First-principles data

When the Si_{As}–Cu_{Ga} center in zincblende gallium(III) arsenide is calculated with HSE06 (remark: Cu_Ga–Si_As can rearrange into a lower defect), the binding energy ((Cu_{Ga}-Si_{As}) (q = -1) formed from Cu_{Ga} (q = 0) + Si_{As} (q = -1), energy released on pairing) is 0.44 eV, the binding energy ((Cu_{Ga}-Si_{As}) (q = -2) formed from Cu_{Ga} (q = -1) + Si_{As} (q = -1), energy released on pairing) is -0.10 eV and the binding energy ((Cu_{Ga}-Si_{As}) (q = -3) formed from Cu_{Ga} (q = -2) + Si_{As} (q = -1), energy released on pairing) is -0.95 eV.

We ran r2SCAN on Nb6VSn (Cmmm) and found that its width of the hyperbolic region is 0.00 eV and its average interband dielectric loss factor ε″ over the 800–2500 nm band is 60.

We ran r2SCAN on Y₃Sc₃RuTe₂ (P-62m) and found that its mean net atomic charge of Y from Bader analysis is 1.34 e, its mean net atomic charge of Sc from Bader analysis is 1.16 e, its mean net atomic charge of Ru from Bader analysis is -3.82 e and its mean net atomic charge of Te from Bader analysis is -1.83 e.

We ran HSE06 on Cu₂CoMn₃(PO₄)₆ (P1) and found that its theoretical energy gap is 2.1 eV.

When CoFeSb (P4/nmm) is calculated with HSE06, the formation energy per atom is -0.2 eV per atom.

We ran r²SCAN + SOC on magnesium selenite (MgSeO₃) (Pnma) and found that its spin splitting ΔE_VB is 0.00 meV, its valence-band spin-splitting constant is 0.00 eV Å, its magnitude of the conduction-band spin splitting is 0.00 meV and its spin-splitting coefficient α for conduction electrons is 0.00 eV Å.

We ran r2SCAN on Na₃PdSc₃O₈ (R-3m) and found that its mean Na Bader volume is 8.1 Å³, its mean Pd Bader volume is 11.3 Å³, its mean Sc Bader volume is 8.4 Å³ and its mean O Bader volume is 15.2 Å³.

When ordered CdBr₁.₅Cl₁.₅ (C2) is calculated with TASK, the theoretical lowest direct bandgap is 3.389 eV.

When Ca₃Sc₃Ge₂TaO₁₄ (P321) is calculated with PBEsol, the cell volume per atom is 13 Å3/atom.

We ran r²SCAN+rVV10 on CuGaCOCl4 (P-1) and found that its bulk-to-shear modulus ratio is 2.70, its longitudinal sound velocity v_L is 2.59 km/s, its sound velocity v_T (shear mode) is 1.29 km/s, its average speed of sound is 1.45 km/s, its Debye temperature (Θ_D) is 152 K and its glass limit of κ_lat is 0.36 W/m·K.

We ran r²SCAN+rVV10 with HSE06 band edges on AlB2-type YSi₂ (10-11) on a tetragonal SnO₂ (100) substrate (remark: this method failed a lab check: a barrier's change between two metals on one substrate) and found that its n-SBH is -0.422 eV and its p-SBH is 3.28 eV.

When Zn₂MnS₃ (Cc) is calculated with r2SCAN, the Néel transition temperature is 39 K, the mean-field ordering temperature is 236 K, the θ_CW is -244 K, the energy width of the spin-wave spectrum is 25 meV and the largest spin-wave velocity is 13 km/s.

We ran r2SCAN on Hf₄ZnAlC₂ (P-6m2) and found that its mean Hf Bader volume is 14.1 Å³, its mean Zn Bader volume is 23.3 Å³, its mean Al Bader volume is 24.1 Å³ and its mean C Bader volume is 13.8 Å³.

We ran r²SCAN+rVV10 on BaCa3Pt (P-1) and found that its mean Ba Bader volume is 42.4 Å³, its mean Ca Bader volume is 32.3 Å³ and its mean Pt Bader volume is 62.1 Å³.

When Y4AgZn3 (P4/mmm) is calculated with r2SCAN, the ratio of absorption cross-section to particle volume for a small sphere suspended in water at wavelengths of 400 to 700 nm is 19 μm²/μm³ and the ratio of absorption cross-section to particle volume for a small sphere suspended in water at wavelengths of 700 to 1350 nm is 7.3 μm²/μm³.

We ran r²SCAN+rVV10 on Ba₂Cd₃Bi₄ (Cmce) and found that its bulk resistivity times mean free path along the axis where the product is largest is 121 ×10⁻¹⁶ Ω m².

We ran r2SCAN on V₂AsN (P6₃/mmc) and found that its plasma energy is 2.59 eV, its root-mean-square Fermi velocity is 1.76 ×10⁵ m/s, its ρλ is 15.0 ×10⁻¹⁶ Ω m², its minimum unscreened plasma frequency is 2.50 eV, its maximum plasma frequency is 2.78 eV and its resistivity × MFP along the best axis is 13.9 ×10⁻¹⁶ Ω m².

When BaCuCrTe3 (P21/m) is calculated with r²SCAN+rVV10, the m*_DOS (electrons) is 1.7 m_e, the effective density of states for electrons at T = 300 K is 5.4e+19 cm^-3, the splitting between the lowest CB and the next like-spin CB is 0.01 eV, the hole eff. mass is 0.53 m_e, the DOS effective mass m*_DOS (holes) is 0.99 m_e and the effective density of states in the valence band at 300 K is 2.5e+19 cm^-3.

When YMg₂Cu₄ (I4/mmm) is calculated with r2SCAN, the plasma energy is 5.55 eV, the root-mean-square Fermi velocity is 6.11 ×10⁵ m/s, the ρλ is 10.8 ×10⁻¹⁶ Ω m², the minimum unscreened plasma frequency is 5.50 eV, the maximum plasma frequency is 5.57 eV and the resistivity × MFP along the best axis is 10.5 ×10⁻¹⁶ Ω m².

We ran r2SCAN on a small hole polaron in Sc₃GaO₆ (R-3) and found that its stabilisation energy of the self-trapped state is 0.46 eV, its trap level above the valence band edge is 1.56 eV, its strain energy of the distorted lattice is 1.10 eV and its migration barrier is 0.11 eV.

When CoRuS2 (P-4m2) is calculated with r²SCAN+rVV10, the elastic shear modulus is 38.4 GPa, the modulus of elasticity is 95.4 GPa, the Poisson's coefficient ν is 0.24, the mass density is 5.54 g/cm^3, the inverse volume compressibility is 40.1 GPa and the universal anisotropy index A^U is 6.7.

When ScCoSn (Pnma) is calculated with r2SCAN, the bulk modulus B_0 is 88 GPa.

We ran r²SCAN+rVV10 on the (01-18) surface of Pb2Sb2Te3 (R-3m) and found that its surface energy per unit area is 0.3 J/m^2.

We ran r²SCAN+rVV10 on RaAtF (P4/nmm) and found that its energy above hull (E_hull) is 0.0 meV per atom, its mass density is 7.86 g/cm^3 and its formation energy with SOC is -2.954 eV per atom.